{"formula": "Ti10VBi5", "sg": "I422", "xc": "r2SCAN meta-GGA", "field gradient Vzz (V) [×10²¹ V/m²]": 3.78, "field gradient's asymmetry (V)": 0.03, "quadrupole coupling size (V) [MHz]": 4.75, "highest NQR line (V) [MHz]": 1.02}
{"formula": "HfY5Zn6", "sg": "No. 71", "xc": "r2SCAN meta-GGA", "field gradient Vzz (Hf) [×10²¹ V/m²]": -7.03, "field gradient's asymmetry (Hf)": 0.59, "quadrupole coupling size (Hf) [MHz]": 573, "highest NQR line (Hf) [MHz]": 118}
{"formula": "Mg2ScNbN4", "sg": "P2/m", "xc": "r2SCAN meta-GGA", "field gradient Vzz (Sc) [×10²¹ V/m²]": 0.76, "field gradient's asymmetry (Sc)": 0.15, "quadrupole coupling size (Sc) [MHz]": 4.04, "highest NQR line (Sc) [MHz]": 0.864, "field gradient Vzz (Nb) [×10²¹ V/m²]": -7.69, "field gradient's asymmetry (Nb)": 0.03}
{"formula": "AgF6Ta", "sg": "No. 12", "xc": "r2SCAN meta-GGA", "field gradient Vzz (Ag) [×10²¹ V/m²]": 6.09, "field gradient's asymmetry (Ag)": 0.24, "field gradient Vzz (Ta) [×10²¹ V/m²]": -3.41, "field gradient's asymmetry (Ta)": 0.09, "quadrupole coupling size (Ta) [MHz]": 261, "highest NQR line (Ta) [MHz]": 55.9}
{"formula": "Co2Ir2TaTiZn2", "sg": "No. 115", "xc": "r2SCAN meta-GGA", "field gradient Vzz (Ti) [×10²¹ V/m²]": 0.07, "quadrupole coupling size (Ti) [MHz]": 0.391, "highest NQR line (Ti) [MHz]": 0.082}
{"formula": "CoSn4", "sg": "No. 43", "xc": "r2SCAN meta-GGA", "field gradient Vzz (Co) [×10²¹ V/m²]": -1.76, "field gradient's asymmetry (Co)": 0.94, "quadrupole coupling size (Co) [MHz]": 17.9, "highest NQR line (Co) [MHz]": 3.47}
{"formula": "LaRh2Ir", "sg": "R-3m", "xc": "r2SCAN meta-GGA", "field gradient Vzz (Rh) [×10²¹ V/m²]": -5.11, "field gradient's asymmetry (Rh)": 0.44}
{"formula": "Ga3NiRh2Ti3", "sg": "No. 189", "xc": "r2SCAN meta-GGA", "field gradient Vzz (Ti) [×10²¹ V/m²]": 1.93, "field gradient's asymmetry (Ti)": 0.58, "quadrupole coupling size (Ti) [MHz]": 11.5, "highest NQR line (Ti) [MHz]": 2.38, "field gradient Vzz (Ni) [×10²¹ V/m²]": 1.76, "field gradient's asymmetry (Ni)": 0.00}
{"formula": "Cl6InPaTl", "sg": "No. 163", "xc": "r2SCAN+rVV10", "field gradient Vzz (Cl) [×10²¹ V/m²]": -3.44, "field gradient's asymmetry (Cl)": 0.63, "quadrupole coupling size (Cl) [MHz]": 6.80, "highest NQR line (Cl) [MHz]": 3.62}
{"formula": "Al3CrGe2Hf3", "sg": "No. 189", "xc": "r2SCAN meta-GGA", "field gradient Vzz (Hf) [×10²¹ V/m²]": 10.3, "field gradient's asymmetry (Hf)": 0.62, "quadrupole coupling size (Hf) [MHz]": 837, "highest NQR line (Hf) [MHz]": 172, "field gradient Vzz (Cr) [×10²¹ V/m²]": 0.88, "field gradient's asymmetry (Cr)": 0.00}
{"formula": "Ru3SiY2", "sg": "No. 194", "xc": "r2SCAN meta-GGA", "field gradient Vzz (Y) [×10²¹ V/m²]": 0.99, "field gradient's asymmetry (Y)": 0.00, "field gradient Vzz (Ru) [×10²¹ V/m²]": -7.95, "field gradient's asymmetry (Ru)": 0.78, "quadrupole coupling size (Ru) [MHz]": 88.4, "highest NQR line (Ru) [MHz]": 24.3}
{"formula": "In2LaPb", "sg": "No. 123", "xc": "r2SCAN meta-GGA", "field gradient Vzz (La) [×10²¹ V/m²]": 0.70, "field gradient's asymmetry (La)": 0.00, "quadrupole coupling size (La) [MHz]": 3.51, "highest NQR line (La) [MHz]": 0.752, "field gradient Vzz (In) [×10²¹ V/m²]": 9.57, "field gradient's asymmetry (In)": 0.36}